Q: What does r²SCAN+rVV10 give for Ba3Ta2S8 in R-3m?
A: The unit cell volume (hexagonal axes, Z = 3) is 1084 Å³ and the volume per atom is 27.80 Å³.

Task: estimate the DFT-r2SCAN result for Ba$_6$IrPtAg$_2$ in R3.
Answer: unit-cell volume (hexagonal axes, 30 atoms) 1256 Å³

Task: estimate the PET-MAD-S 1.6+D3(BJ) (machine-learned potential) result for PbSi4C5 in I-4m2.
Answer: volume of the unit cell (20 atoms) 232.8 Å³

Task: estimate the AM05 result for ScAuS$_2$ in R$\bar{3}$m.
Answer: volume of the conventional unit cell (hexagonal axes) 268.1 Å³ and number of formula units Z 3